Computed values

[r²SCAN+D3(BJ)] C₂H₇N₃O₂ [P1̄], +2.4% biaxial strain in the (010) plane (remark: doubtful: two programs disagree under rVV10): hole mass (harmonic mean over directions) = 3.789 m_e
[r²SCAN + SOC] GaAlTe₂ [P6̄m2] (remark: The undoped crystal's own electrons and holes change the coefficient by 10 μV/K or more up to 10¹⁸ per cm³ at 900 K, and the second set's often at heavier doping and lower temperature too. Those values hang on the gap, and on giving electrons and holes the same relaxation time. r2SCAN usually makes a gap too narrow. HSE06 gives these bands a gap of 1.10 eV): undoped Seebeck coefficient (a, 600 K) = -440 μV/K, undoped Seebeck coefficient (a, 900 K) = -330 μV/K, undoped Seebeck coefficient (c, 600 K) = 642 μV/K, undoped Seebeck coefficient (c, 900 K) = 462 μV/K
[HSE06] FrNbOBr₄ [C2]: computed band gap = 2.80 eV
[r²SCAN+rVV10] Bi₂SbSe₃ [P3̄m1]: highest mode slope = 0.2 cm-1/GPa, highest mode Gruneisen parameter = 0.04, least Gruneisen parameter of modes from 50 cm-1 = 0.04, bulk modulus = 30 GPa